InCl3 (space group C2/m); BLYP (remark: it relaxed far from the starting structure); formation energy -1.12 eV/atom; vs lab value: formation enthalpy -1.392 eV/atom (298 K)